Calculated properties

When UHfTa2C4 (P63/mmc) is calculated with r²SCAN, the total magnetic moment is 0.00 μB/formula unit.
When tetragonal cadmium beryllium sulfide (Cd$_3$BeS$_4$) (I$\bar{4}$2m, no. 121) is calculated with r²SCAN, the magnetic moment per formula unit is 0.00 μB.
When tetragonal WSi$_2$O$_7$ (P4bm, no. 100) is calculated with r2SCAN+rVV10, the magnetic moment is 0.00 μB/formula unit.
When SrAg2Sn2Te4 (R-3m) is calculated with r2SCAN+rVV10, the magnetic moment is 0.00 μB per formula unit.